First-principles data

Compound, Space group, Functional, Result
silver manganese indium selenide (AgMn2InSe4), I-4, r2SCAN+rVV10, conventional cell volume (16 atoms) 415.2 Å³
ZrNCl, P-3m1, r2SCAN+D4, conventional cell volume 110.9 Å³; number of formula units Z 2
manganese gold chromium oxide (Mn16AuCr7O32), P-1, HSE06 hybrid DFT, conventional cell volume 616.6 Å³; number of atoms in the cell 56
rock-salt CsH, Fm-3m, revTPSS, conventional cell volume (8 atoms) 260.9 Å³; volume per atom 32.62 Å³
Ca3SeTe2, P-3m1, MS0, conventional cell volume 185.0 Å³; number of atoms in the cell 6
C10H18O6Zn, P21/c, r2SCAN+rVV10, conventional cell volume 592.9 Å³; number of atoms in the cell 70
CsH2TeCl8, P-1, r2SCAN+rVV10, conventional cell volume (12 atoms) 307.6 Å³; volume per atom 25.63 Å³
TiAg3, I4/mmm, DFT (PBEsol), conventional cell volume (Z = 2) 131.5 Å³; volume per atom 16.44 Å³
Zr3RuAl3Sn2 intermetallic, P-62m, DFT (PBEsol), conventional cell volume 171.7 Å³; number of atoms in the cell 9
Sr2InAl3, P63/mmc, DFT (PBE), conventional cell volume 304.1 Å³; number of formula units Z 2; volume per atom 25.34 Å³
NaGa3 intermetallic, Fm-3m, r2SCAN+D4, conventional cell volume (Z = 4) 297.6 Å³
CuInSn intermetallic, P63mc, PET-OMat-S (machine-learned potential), conventional cell volume (Z = 2) 133.8 Å³
TiNb4Te4, I4/m, r2SCAN meta-GGA, conventional cell volume (Z = 2) 394.4 Å³
lanthanum rhodium arsenide (LaRh2As2), I4/mmm, r2SCAN meta-GGA, conventional cell volume (10 atoms) 191.0 Å³; volume per atom 19.10 Å³
scandium palladium carbide (Sc3PdC4), Immm, r2SCAN meta-GGA, conventional cell volume (Z = 2) 188.2 Å³
Sn3GeO8, Immm, DFT-LDA, conventional cell volume 265.4 Å³; number of formula units Z 2; volume per atom 11.06 Å³
Nb2Cr3Co, R-3m, r2SCAN meta-GGA, conventional cell volume (hexagonal axes) 240.9 Å³; number of formula units Z 3
YAlO3, R3m, rSCAN, "conventional cell volume (hexagonal axes, Z = 6) 365.3 Å³; volume per atom 12.18 Å³"
M'-type yttrium tantalate, -, PET-OMat-S (machine-learned potential), conventional cell volume (12 atoms) 151.4 Å³
Th2ZrRh3Sn3 intermetallic, Amm2, DFT (PBEsol), conventional cell volume (18 atoms) 376.0 Å³
HfVO4, I-4m2, SevenNet-l3i5 (machine-learned potential), conventional cell volume (12 atoms) 154.2 Å³
Ta2Nb7 intermetallic, C2/m, SG4, conventional cell volume 316.3 Å³; number of formula units Z 2
β-cadmium orthotellurate, -, HSE06 hybrid DFT, "conventional cell volume (hexagonal axes, Z = 6) 813.6 Å³"
BaAlSiH, P-3m1, r2SCAN meta-GGA, conventional cell volume 342.6 Å³; number of formula units Z 4; volume per atom 21.41 Å³